Calculated properties

amorphous Hf54Nb24Zr22 oxide | r²SCAN+rVV10 (remark: a learned potential made the glass) | material density: 7.30 g/cm3
LaRhPt [P-6m2] | DFT-r2SCAN | Re ε_r at 633 nm wavelength: 6.1 | imaginary part of the relative permittivity at 633 nm: 34
Hf3Se [Cmcm] | DFT-r2SCAN | zz component of the Se electric-field-gradient tensor in its principal axis system: -5.85 ×10²¹ V/m² | asymmetry parameter of the electric field gradient at Se: 0.59
BaLa5S8 [I-4] | DFT-r2SCAN | lightness (L*): 53 | redness (a*): -1 | CIE b*: -7 | C*: 7
BeZn3Te4 [P-4m2], ε_biax = -1.2% in the (100) plane | r²SCAN+D3(BJ)-ATM | average ε_∞: 7.589 | n_avg (long-wavelength limit, mean over directions): 2.755
Ba2PtSi3 [Fmmm] | DFT-r2SCAN | bulk modulus B: 66 GPa
Mo4O11 [Cc] | r²SCAN+U | opposite-spin valence band edge below the VBM: 0.02 eV | width of the fully spin-polarized energy window above the CBM: 0.04 eV
BeCdHgS3 [P3m1] | DFT-PBEsol | softest optical mode frequency at q = 0 (negative if unstable): 28.99 cm^-1
InMoSe2 [P6_3/mmc], spin-orbit: if heavy | anisotropic Eliashberg theory in r²SCAN | superconducting transition temperature from anisotropic Eliashberg theory in r2SCAN, including any correction for spin-orbit coupling: 7.6 K
ZnHg3W2O8 [P1] | DFT-r2SCAN | average distance between Hg and its 4 nearest neighbours: 2.567 Å
PtSbS [P2_13], external pressure of 6 GPa | MS-PBEl | D(E) averaged from about 0.4 eV below to about 0.4 eV above E_F: 0.399 states/eV per atom
Sc3Rh7As4 [C2/m] | DFT-r2SCAN | R(450 nm): 50 % | R(550 nm): 54 % | R(633 nm): 54 % | R(650 nm): 54 %
trigonal Se, O on a lattice site (O_Se), in the growth limit that most favours this defect | r²SCAN+rVV10 with HSE06 band edges | defect formation energy at the valence band maximum (q = 0): 1.01 eV | defect formation energy at the valence band maximum (q = -1): 2.03 eV | defect formation energy at the valence band maximum (q = -2): 3.30 eV
Sr3Mg2P4 [C2/m], ε_biax = +1% in the (100) plane | DFT-r2SCAN | energy relative to the unstrained structure: 1.706 meV per atom | mean in-plane stress σ_∥ (positive = tensile): 1.159 GPa
Nd2Cu(SO4)2(TeO3)2 [P-1] | DFT-r2SCAN | vibrational contribution to the free energy at 50 K: 78 meV per atom | vibrational contribution to the free energy at 100 K: 76 meV per atom | vibrational contribution to the free energy at 200 K: 65 meV per atom | vibrational contribution to the free energy at 298 K: 47 meV per atom | vibrational contribution to the free energy at 600 K: -41 meV per atom | vibrational contribution to the free energy at 1000 K: -211 meV per atom
Ni3RuPt12 [P4/mmm] | DFT-r2SCAN | magnitude of the Ru spin magnetic moment with spin-orbit coupling: 1.72 μ_B | net spin moment with SOC: 7.72 μB per formula unit